Computed values

Q: What does PBEsol give for Si: silicon with 3 Si added, structure 0ebe07?
A: The energy from the start is 0.07 eV.

Q: What does PBEsol give for Cu: the Cu(111) surface with 2 C and 3 O added, structure 0f4217?
A: The energy from the start is -0.90 eV.